First-principles data

When Ba2GdCl7 (P21/c) is calculated with r²SCAN+rVV10, the unit cell volume is 1109 Å³, the number of atoms in the cell is 40 and the volume per atom is 27.72 Å³.
We ran DFT-r2SCAN on AgAu4Lu3Y2 (No. 166) and found that its unit cell volume (hexagonal axes, 30 atoms) is 667.2 Å³ and its volume per atom is 22.24 Å³.
When GaInTe3 (No. 155) is calculated with DFT-PBEsol, the unit cell volume (hexagonal axes) is 888.1 Å³ and the number of atoms in the cell is 30.
When La6Co2Pt (P-31m) is calculated with DFT-HSE06, the unit cell volume (9 atoms) is 302.5 Å³.
We ran EAM (force field) on Ni10TaTi (No. 12) and found that its unit cell volume is 279.7 Å³, its number of atoms in the cell is 24 and its volume per atom is 11.66 Å³.
When B9Hf3Rb (No. 191) is calculated with DFT-r2SCAN, the unit cell volume (Z = 2) is 314.1 Å³.
We ran MACE-MPA-0 (machine-learned potential) on MnNi2V (No. 139) and found that its unit cell volume (8 atoms) is 91.17 Å³.
We ran DFT-HSE06 on Ca4OS3 (Pmn21) and found that its unit cell volume (16 atoms) is 404.1 Å³.